{"compound": "W2CoIrSi2", "space_group": "#166", "method": "HSE03", "unit cell volume (hexagonal axes) [Å³]": 283.1, "number of atoms in the cell": 18}
{"compound": "fluorite-type SrCl2", "space_group": "Fm-3m", "method": "HSE06+D3", "unit cell volume (12 atoms) [Å³]": 338.8}
{"compound": "Nb7MoCo8Sn8", "space_group": "#216", "method": "DFT-r2SCAN", "unit cell volume (96 atoms) [Å³]": 1660, "volume per atom [Å³]": 17.29}
{"compound": "Ta6PtAg", "space_group": "Pm-3", "method": "mBEEF", "unit cell volume (Z = 1) [Å³]": 134.9}
{"compound": "SiBCP", "space_group": "#156", "method": "DFT-r2SCAN", "unit cell volume (4 atoms) [Å³]": 44.96}
{"compound": "ZnGeO3", "space_group": "#12", "method": "DFT-PBEsol", "unit cell volume (20 atoms) [Å³]": 209.8}
{"compound": "In2AuAlSb2P2", "space_group": "P1", "method": "DFT-PBEsol", "unit cell volume (Z = 1) [Å³]": 205.6}
{"compound": "CsAlSe3", "space_group": "#9", "method": "B3LYP", "unit cell volume (Z = 4) [Å³]": 757.6}
{"compound": "LaRu2P2", "space_group": "#139", "method": "DFT-PBE", "unit cell volume (Z = 2) [Å³]": 178.1}
{"compound": "Sc6HfB8N2Cl", "space_group": "#160", "method": "DFT-r2SCAN", "unit cell volume (hexagonal axes) [Å³]": 601.0, "number of atoms in the cell": 54}
{"compound": "In6N5As", "space_group": "#157", "method": "DFT-HSE06", "unit cell volume (Z = 1) [Å³]": 205.3}
{"compound": "CoAl2", "space_group": "#65", "method": "DFT (LDA)", "unit cell volume [Å³]": 146.8, "number of atoms in the cell": 12}
{"compound": "Ba2Mg3AuSn4", "space_group": "#115", "method": "DFT-r2SCAN", "unit cell volume [Å³]": 282.8, "number of atoms in the cell": 10}
{"compound": "La2TeSeF2", "space_group": "#38", "method": "DFT-PBEsol", "unit cell volume [Å³]": 264.2, "number of atoms in the cell": 12}
{"compound": "EuGe2Si4C8", "space_group": "#44", "method": "PBE+U", "unit cell volume (30 atoms) [Å³]": 389.1}
{"compound": "Cd4BeSeTe4", "space_group": "#119", "method": "r2SCAN+rVV10+SOC", "unit cell volume [Å³]": 613.7, "number of formula units Z": 2, "volume per atom [Å³]": 30.69}
{"compound": "SnSi2", "space_group": "#119", "method": "DFT (LDA)", "unit cell volume (Z = 4) [Å³]": 291.1}
{"compound": "TaAs", "space_group": "I41md", "method": "MACE-MPA-0 (machine-learned potential)", "unit cell volume (Z = 4) [Å³]": 139.6}
{"compound": "Mn3Ni12Zn", "space_group": "#123", "method": "DFT-r2SCAN", "unit cell volume [Å³]": 177.8, "number of atoms in the cell": 16}
{"compound": "GeZrO3", "space_group": "Pm-3m", "method": "DFT-PBE", "unit cell volume (5 atoms) [Å³]": 69.90}
{"compound": "CuNiS2", "space_group": "#36", "method": "r2SCAN+rVV10", "unit cell volume [Å³]": 257.9, "number of atoms in the cell": 16}
{"compound": "Bi12SiO20", "space_group": "#197", "method": "r2SCAN+D3", "unit cell volume [Å³]": 1025, "number of formula units Z": 2}
{"compound": "HfZr4N5", "space_group": "I4/m", "method": "PET-OMat-S (machine-learned potential)", "unit cell volume [Å³]": 240.8, "number of formula units Z": 2, "volume per atom [Å³]": 12.04}
{"compound": "ScAu2Zn", "space_group": "Fm-3m", "method": "HISS", "unit cell volume (16 atoms) [Å³]": 280.1}